glassy O0.625Al0.25Hf0.125, Ir replacing Al (Ir_Al), site-mean value, Fermi energy at the valence band edge, chemical potentials from face-centered cubic iridium and face-centered cubic aluminum | DFT-r2SCAN (remark: the same calculation in HSE06 failed its lab check; a learned potential made the glass) | ΔHf of the defect, charge state +2: 6.03 eV | ΔHf of the defect, charge state +1: 6.73 eV | ΔHf of the defect, charge state 0: 8.19 eV | ΔHf of the defect, charge state -1: 10.73 eV | ΔHf of the defect, charge state -2: 13.68 eV
glassy Al0.5N0.5, F replacing N (F_N), mean of the individual site values, EF at the valence band top, Δμ = 0 relative to the F2 and N2 molecules | DFT-HSE06 (remark: this method failed its lab check in oxides; a learned potential made the glass; the carrier often lies away from the defect) | ΔHf of the defect, charge state +1: -3.11 eV | ΔHf of the defect, charge state 0: -0.93 eV
glassy O0.6667Te0.3333, Sr replacing Te (Sr_Te), mean over sites, Fermi level at the valence band's top, against fcc Sr and trigonal Te | DFT-r2SCAN (remark: the same calculation in HSE06 failed its lab check; a learned potential made the glass) | ΔHf of the defect, charge state 0: -4.82 eV | ΔHf of the defect, charge state -1: -3.23 eV | ΔHf of the defect, charge state -2: -2.62 eV
glassy O0.6Sc0.4, Si replacing Sc (Si_Sc), mean across sites, Fermi energy at the valence band edge, with elemental silicon and hcp scandium as reference phases | DFT-r2SCAN (remark: the same calculation in HSE06 failed its lab check; a learned potential made the glass) | ΔHf of the defect, charge state +1: -0.04 eV | ΔHf of the defect, charge state 0: 3.96 eV | ΔHf of the defect, charge state -1: 7.74 eV